First-principles data

1. ScRbTe₂ (space group R-3m): r²SCAN electron effective mass 0.66 m0
2. NiCu₂Ge (space group I4/mmm): r²SCAN DOS at the Fermi level 0.34 per eV per atom
3. C₁₅H₁₂BrN₃O (space group P-1): r2SCAN+rVV10 C 2p PDOS per atom integrated over occupied states 2.8, carbon 2p band centre (filled states only, valence band top at zero) -4.93 eV, H 1s PDOS per atom integrated over occupied states 0.7, hydrogen 1s band centre (filled states only, valence band top at zero) -5.66 eV, O 2p PDOS per atom integrated over occupied states 4.6, oxygen 2p band centre (filled states only, valence band top at zero) -3.45 eV
4. 6H-Ru₂FeBa₃O₉, at 300 K: r2SCAN+U median heat-carrier MFP 27 nm, median velocity of the phonons responsible for heat conduction 2.7 km s⁻¹, median relaxation time of heat-carrying phonons 9.1 ps
5. V₂Ni₆O₉ (space group R-3): HSE (remark: the magnetic order is undecided) largest local moment 1.68 μ_B, μ_0M_s 0.29 T, energy of the lowest non-ferromagnetic order relative to the ferromagnetic state -38 meV per magnetic atom
6. germanium ditelluride (space group I-42d): r2SCAN+rVV10 magnetic moment per atom 0.00 μ_B/atom
7. BiTe₃ (space group P4/mmm): N12-SX (remark: doubtful) N(E) within ~0.2 eV of EF 0.451 states/eV per atom
8. SnZn₃ (space group P-1): r²SCAN real part of the dielectric function at 633 nm -30, ε″(633 nm) 36
9. RuGeSi (space group P4/nmm): HSE N(E) within ~0.2 eV of EF 0.157 states/eV per atom
10. Rb2RuF6 (space group P-3m1): r²SCAN theoretical bandgap energy 0.67 eV
11. Sc₂PbS₄ (space group Pnma): r²SCAN bulk modulus B 74 GPa
12. AlIrSc (space group Pnma): r²SCAN ε″ (interband, 3 eV) 16, ε″ (interband, 5 eV) 8.2
13. Y₂Sr₃O₆ (space group I4/mmm), mobile electrons: HSE06 with spin–orbit coupling (S²σ/τ)_max at T = 900 K subject to abs(S) ≥ 100 μV/K 13 ×10¹⁰ W/(m K² s)
14. Y₃Ge₅ (space group Fdd2): r²SCAN ratio of the two largest principal plasma energies (smaller/larger) 0.67, α_sol (flat surface) 44 %, visible light transmittance of a film 10 nm thick 22 %, plasmonic quality factor −ε1/ε2 at 555 nm 0.00, 555 nm reflectivity 52 %, reflectance contrast between polarisations at 555 nm 6 points
15. Ta6Nb5Rh (space group Immm): r²SCAN shear modulus of elasticity 56.4 GPa, Young's modulus 155 GPa, Poisson ratio 0.37, crystallographic density Dx 13 g/cm^3, B 199 GPa, universal anisotropy factor AU 0.16
16. MgMn2Rh2P4 (space group P21/m): r2SCAN+rVV10 crystallographic density Dx 6.00 g/cm^3, signed distance to the hull of all other phases (positive above) 112 meV per atom, cohesive energy of the solid 4.47 eV per atom, DOS at EF 0.39 per eV per atom
17. OsLa₂LiO₆ (space group P2₁/c), at 300 K: r²SCAN median heat-carrier MFP 38 nm, median velocity of the phonons responsible for heat conduction 2.6 km s⁻¹, median relaxation time of heat-carrying phonons 11 ps
18. Zn₂Cs₂Si₈O₁₉ (space group C2): r²SCAN conduction-band density-of-states effective mass 0.51 m0, effective conduction band density of states (300 K) 9.2e+18 cm⁻³, spacing of the two lowest CBs 1.32 eV, hole effective mass 8.7 m0, density-of-states mass md* for holes 11 m0, effective density of states in the valence band at room temperature 8.6e+20 cm⁻³
19. W₂MnMgO₈ (space group P2), 1 + 1 superlattice: PBEsol+DMFT (remark: not the ground state) maximum long-time d-shell magnetic moment in the paramagnetic phase 4.796 μ_B, largest instantaneous d-shell magnetic moment 4.818 μ_B
20. PdCuPbF₆ (space group C2): r2SCAN+U Pd 4d PDOS per atom integrated over occupied states 8.4, palladium 4d band centre (filled states only, valence band top at zero) -1.34 eV, F 2p PDOS per atom integrated over occupied states 5.6, fluorine 2p band centre (filled states only, valence band top at zero) -4.34 eV
21. AgBa₂O₂F (space group R-3m): r²SCAN V/N 22.6 A^3/atom
22. Ni₃S₂(10-11) on a BiInO₃(110) substrate: r2SCAN+rVV10 with HSE06 band edges (remark: this method failed a lab check: a barrier's change between two metals on one substrate) p-type Schottky barrier height 2.29 eV
23. L12 Mn₃Ge (space group Pm-3m), -1.2% uniaxial strain along [001]: r²SCAN lowest zone-centre optic mode frequency (negative when imaginary) 181.4 cm⁻¹
24. Pt₂RhFe₅ (space group P3m1): r²SCAN a-axis lattice constant 2.681 Å, c-axis lattice parameter 17.36 Å, crystallographic density Dx 11.87 g/cm^3, mean NN distance 2.613 Å
25. Zn₂CdBeS₄ (space group Cm), neutral S vacancy (site 6 of 8), 32-atom cell, from the pure elements: r²SCAN ΔEf 3.42 eV
26. ordered Mg₀.₅Hg₀.₅SiP₂ (space group I-4), Co dopant on a Mg site, in the growth that favours it most: r2SCAN with HSE06 band edges energy of defect formation with the Fermi level at the gap centre 1.50 eV
27. BiIn₂Te (space group R-3m): PBEsol with spin–orbit coupling electron–phonon mass-enhancement parameter λ 0.81, partial λ of the lowest three phonon branches relative to λ_tot 45 %, superconducting Tc 2.7 K, superconducting Tc from anisotropic theory 2.7 K, Tc^McMillan 2.9 K, superconducting transition temperature from the Allen–Dynes formula 3.1 K
28. Ba2PdTeO6 (space group C2/m): r²SCAN bulk modulus B 103 GPa
29. RhPt2Zn (space group Cmmm): r²SCAN rhodium electric field gradient (Vzz) 6.92 ×10²¹ V/m², zinc electric field gradient (Vzz) 3.01 ×10²¹ V/m², Zn quadrupolar asymmetry parameter ηQ 0.20, Zn quadrupolar coupling constant CQ (absolute value) 8.88 MHz, highest-frequency Zn NQR line 2.64 MHz
30. ordered Hg₀.₇₅Zn₀.₂₅S (space group P-43m), at 300 K: r2SCAN+rVV10 third-order anharmonic force in classically sampled thermal configurations as a percent of the harmonic force 25, four-phonon percentage of the total scattering rate of heat-carrying phonons 43, percentage contribution of tunneling to thermal conductivity 28
31. Pm-3m YAg(110) on Fm-3m Cu(110), fit 2: r2SCAN+rVV10 work of separation per unit area 3.12 J m⁻², d_min (film–substrate) 2.65 Å, CPD -1.15 eV
32. InSm₃S₆ (space group Pnnm): r²SCAN shear modulus of elasticity 40.6 GPa, Young's modulus 105 GPa, Poisson ratio 0.29, crystallographic density Dx 5.63 g/cm^3, B 83.4 GPa, universal anisotropy factor AU 0.08